Cs5TlI6 in C2/m | r2SCAN+rVV10 | energy above hull 47 meV/atom | cohesive energy 2.82 eV/atom | density 4.20 g/cm³ | formation energy with spin-orbit coupling -1.551 eV/atom
Sr2GaSiP in P21/m | r2SCAN+rVV10 | energy above hull 102 meV/atom | cohesive energy 3.84 eV/atom | density 3.63 g/cm³
Bi2KRbSn2 in P3m1 | r2SCAN+rVV10 | energy above hull 0.0 meV/atom | cohesive energy 2.65 eV/atom | density 5.55 g/cm³ | formation energy with spin-orbit coupling -0.338 eV/atom
K2LiInP2 in Cmce | r2SCAN | energy above hull 0.0 meV/atom | cohesive energy 2.74 eV/atom | density 2.91 g/cm³
arsenic(V) sulfide (As2S5) in Fdd2 | r2SCAN+rVV10 | energy above hull 65 meV/atom | cohesive energy 3.13 eV/atom | density 2.67 g/cm³
Cs3Y2BiSe6 in C2/m | r2SCAN+rVV10 | energy above hull 0.0 meV/atom | cohesive energy 4.15 eV/atom | density 5.36 g/cm³ | formation energy with spin-orbit coupling -1.646 eV/atom
Co2MgO8V2 in C2/m | r2SCAN+U | energy above hull 19 meV/atom | density 4.32 g/cm³
ClO2RaSb in Cmcm | r2SCAN | energy above hull 0.0 meV/atom | cohesive energy 4.47 eV/atom | density 6.14 g/cm³ | formation energy with spin-orbit coupling -2.261 eV/atom